Calculations on Pd2CuSn (space group Fm-3m, #225) with SevenNet-0 (machine-learned potential) yield a conventional cell volume (Z = 4) of 253.0 Å³.
With DFT-r2SCAN, we obtain for Cs3H2F (space group I4/mmm) a conventional cell volume of 360.9 Å³, a number of atoms in the cell of 12 and a volume per atom of 30.07 Å³.
Calculations on TiIr2In (space group P4/mmm) with MACE-MPA-0 (machine-learned potential) yield a conventional cell volume of 65.30 Å³ and a number of formula units Z of 1.
With DFT-PBE, we obtain for orthorhombic ZnGeN2 (space group Pna21, #33) a conventional cell volume (16 atoms) of 187.7 Å³.